Calculated properties

Q: What does LDA give for L12 Pd$_{3}$Sn (-1% biaxial strain in the (001) plane)?
A: The strain-induced change in total energy is 2.245 meV atom⁻¹ and the mean in-plane normal stress in the tension-positive convention is -2.307 GPa.

Q: What does HSE06 give for khatyrkite (Al$_{2}$Cu) (-2.25% uniaxial strain along [100], other dimensions held)?
A: The strain-induced change in total energy is 4.623 meV atom⁻¹ and the uniaxial stress σ (positive in tension) is -4.372 GPa.

Q: What does optB88-vdW give for rutile SnO2 in P42/mnm (+2.4% uniaxial strain along [100])?
A: The strain-induced change in total energy is 2.458 meV atom⁻¹ and the uniaxial stress σ (positive in tension) is 2.599 GPa.

Q: What does PET-OMat-S (machine-learned potential) give for Al$_{2}$B$_{5}$N$_{6}$P in R3m (+1.5% biaxial strain in the (0001) plane)?
A: The strain-induced change in total energy is 5.920 meV atom⁻¹ and the mean in-plane normal stress in the tension-positive convention is 7.774 GPa.

Q: What does r2SCAN+rVV10 give for ottemannite tin sesquisulfide (-1.5% biaxial strain in the (001) plane, other dimensions held)?
A: The strain-induced change in total energy is 3.324 meV atom⁻¹ and the mean in-plane normal stress in the tension-positive convention is -1.563 GPa.

Task: estimate the PET-OMat-S (machine-learned potential) result for CaPtSiGe$_{2}$ in I4mm (+1.2% biaxial strain in the (110) plane).
Answer: strain-induced change in total energy 2.113 meV atom⁻¹ and mean in-plane normal stress in the tension-positive convention 1.331 GPa

Task: estimate the PET-MAD-S 1.6+D3(BJ) (machine-learned potential) result for InGaAlTe3 in Cm (+1.6% biaxial strain in the (001) plane).
Answer: strain-induced change in total energy 2.909 meV atom⁻¹ and mean in-plane normal stress in the tension-positive convention 0.856 GPa

Task: estimate the PET-MAD-S 1.6+D3(BJ) (machine-learned potential) result for Li$_{2}$CaMgBr$_{4}$Cl$_{2}$ in P1 (+1% uniaxial strain along [010]).
Answer: strain-induced change in total energy 0.301 meV atom⁻¹ and uniaxial stress σ (positive in tension) 0.387 GPa

Q: What does LDA give for fluorite-type SrCl2 in Fm-3m (-4.5% biaxial strain in the (001) plane)?
A: The strain-induced change in total energy is 32.85 meV atom⁻¹ and the mean in-plane normal stress in the tension-positive convention is -4.723 GPa.

Task: estimate the PET-OMat-S+D3(BJ) (machine-learned potential) result for Ba$_{6}$SSe$_{3}$Te$_{2}$ in C2/m (-2.4% biaxial strain in the (100) plane).
Answer: strain-induced change in total energy 14.25 meV atom⁻¹ and mean in-plane normal stress in the tension-positive convention -2.704 GPa

Q: What does r2SCAN+D3(BJ) give for C$_{10}$H$_{6}$Se$_{2}$ in P$\bar{1}$ (-1% biaxial strain in the (001) plane)?
A: The strain-induced change in total energy is 0.190 meV atom⁻¹ and the mean in-plane normal stress in the tension-positive convention is -0.259 GPa.

Task: estimate the vdW-DF-cx result for In2GeTe in I-42d (+1.6% biaxial strain in the (001) plane, other dimensions held).
Answer: strain-induced change in total energy 4.099 meV atom⁻¹ and mean in-plane normal stress in the tension-positive convention 1.199 GPa

Q: What does PBEsol give for AsTe in Fm-3m (+2.4% shear strain between [001] and [110]) (remark: doubtful: the k-mesh, or the interpolation on it, may be too coarse)?
A: The strain-induced change in total energy is 0.096 meV atom⁻¹ and the shear stress τ is 0.133 GPa.

Q: What does PET-OMat-S (machine-learned potential) give for AlB$_{2}$N$_{3}$ in Cmc2$_{1}$ (+2% biaxial strain in the (001) plane)?
A: The strain-induced change in total energy is 12.41 meV atom⁻¹ and the mean in-plane normal stress in the tension-positive convention is 13.13 GPa.

Q: What does PBEsol give for CN in Pnnm (+2.4% biaxial strain in the (010) plane, other dimensions held)?
A: The strain-induced change in total energy is 22.54 meV atom⁻¹ and the mean in-plane normal stress in the tension-positive convention is 23.42 GPa.

Task: estimate the MACE-MPA-0 (machine-learned potential) result for stannite-type CuMn$_{2}$InSe$_{4}$ in I$\bar{4}$2m (+0.5% uniaxial strain along [110]).
Answer: strain-induced change in total energy 0.079 meV atom⁻¹ and uniaxial stress σ (positive in tension) 0.194 GPa